When NiSiO4 (P1) is calculated with r2SCAN+U, the magnetic moment per formula unit is 0.33 μB.
We ran r2SCAN+U on wolframite-type FeNbO4 and found that its magnetic moment per formula unit is 0.00 μB.
When GdYO3 (gadolinium yttrium oxide) (P3m1) is calculated with DFT (r2SCAN) (remark: other calculations of this phase find no net moment), the magnetic moment per formula unit is 7.0 μB.
When intermetallic TiCr2In (P42/mmc) is calculated with DFT (r2SCAN), the magnetic moment per formula unit is 0.00 μB.
When intermetallic La3Zn2Sn2 (Immm) is calculated with DFT (r2SCAN), the magnetic moment per formula unit is 0.00 μB.
When ZrCu5 (F-43m) is calculated with DFT (r2SCAN), the magnetic moment per formula unit is 0.00 μB.
We ran DFT (PBE) on Ni3TeO6-type ScMn2SbO6 (remark: not the ground state) and found that its magnetic moment per formula unit is 10.0 μB.
We ran hybrid DFT (HSE06) on Fe3Co2Ga (C2/m) (remark: another spin order may be lower) and found that its magnetic moment per formula unit is 12.75 μB.